DFT results

Crystal  Symmetry  System  Functional  CBM depth below vacuum [eV]
Ba2Ca2SbBiS (100) surface  I4mm, No. 107  10.4 Å thick film  HSEsol  1.82